Simulation summary

According to EV93, NiO4Pt (P-3m1, trigonal) (1:1 superlattice) has an electron effective mass of 1.30 m₀.
According to DFT (r2SCAN), Y3Ni2Ir7 (R-3m) has a ratio of absorption cross-section to particle volume for a small sphere suspended in water at wavelengths of 400 to 700 nm of 11 μm²/μm³ and a ratio of absorption cross-section to particle volume for a small sphere suspended in water at wavelengths of 700 to 1350 nm of 3.1 μm²/μm³.
At the DFT (r2SCAN) level, PdSbSn (P21/c, monoclinic) shows a 4d-projected electron count per Pd site in the occupied bands of 9.3, a palladium 4d band centre (filled states only, Fermi level at zero) of -3.85 eV, a 5s-projected electron count per Sn site in the occupied bands of 1.6, a tin 5s band centre (filled states only, Fermi level at zero) of -7.16 eV, a 5p-projected electron count per Sn site in the occupied bands of 2.4 and a tin 5p band centre (filled states only, Fermi level at zero) of -3.20 eV.
At the hybrid DFT (HSE06) level, the Ta_Al defect in YAG (yttrium aluminium garnet) (16a (0, 0, 0)) shows a zero-phonon line for hole capture in charge state +1 of 4.56 eV, a lattice reorganization energy λ (h⁺ capture, initial q = +1) of 1.14 eV, an avg. phonon energy (h⁺ capture at q = +1) of 85 meV, a Huang–Rhys factor S (lower bound, hole capture, q = +1) of 13.5, a classical hole capture barrier (q = +1) of 2.55 eV and a peak emission energy Eem for hole capture at charge +1 (if radiative) of 3.41 eV.